| Formula | Space group | Theory | Remark | Net moment [μB/formula unit] |
|---|---|---|---|---|
| orthorhombic B19 nitinol | - | r2SCAN | - | 0.00 |
| cesium cadmium bromide | No. 194 | r²SCAN+rVV10 | - | 0.00 |
| Ba4Hf3S10 | I4/mmm | r²SCAN+rVV10 | - | 0.00 |
| GaS2 | P-1 | r²SCAN+rVV10 | - | 0.00 |
| Mo2FeK3O9 | No. 63 | r2SCAN | - | 0.00 |
| CeHgSn | P63mc | r2SCAN | another spin order may be lower | 1.36 |
| In31CuP31I | No. 160 | PBEsol | - | 0.00 |
| Y2NiGeO6 | No. 148 | RS-DDH | another spin order may be lower | 2.0 |
| Sr3GeBr2 | Immm | HSE06 | - | 0.00 |
| FeCuAsI | P4/nmm | r²SCAN+rVV10 | - | 0.00 |
| zirconium tritelluride | No. 11 | PBE | - | 0.00 |
| NiMnAs | No. 62 | PBE | - | 0.00 |
| CuCa3Ba | No. 63 | r2SCAN | - | 0.00 |
| dolomite-type MgSnB2O6 | - | r2SCAN | - | 0.00 |
| Cu2GeTe2Se | No. 44 | r2SCAN | - | 0.00 |
| Mn2La | No. 227 | HSE06 | not the ground state | 8.74 |
| Nd3LaBa4N4 | No. 107 | HSE06 | another spin order may be lower | 9.12 |
| Fe2LiI2Br6 | No. 2 | r²SCAN+U+rVV10 | - | 0.00 |
| RbCu4P2 | R-3m | r2SCAN | - | 0.00 |
| Ru4Ba7O15Br2 | No. 166 | r2SCAN | - | 2.00 |
| TiV2H | P4/nmm | r2SCAN | - | 0.00 |
| Be5W | No. 216 | r2SCAN | - | 0.00 |
| MnPtC2N2 | No. 63 | r2SCAN | - | 0.00 |
| ScFe4Ga4Al4 | I4/mmm | r2SCAN | - | 7.39 |
| CoAg | P-3m1 | LDA | another spin order may be lower | 1.65 |
| vanadium monoselenide | No. 194 | LDA | other calculations of this phase find no net moment | 2.01 |
| CoPt5Si2Ge | No. 38 | revPBE | - | 0.39 |
| Pr2S2Te | No. 139 | HSE06 | another spin order may be lower | 4.0 |
| Sn2Ta | No. 70 | PBE | - | 0.00 |
| Al3CuLa4 | No. 123 | r2SCAN | - | 0.00 |
| CuGdO2 | No. 194 | r2SCAN | - | 0.00 |
| Fe4BaNaO8 | No. 162 | r²SCAN+U | - | 0.91 |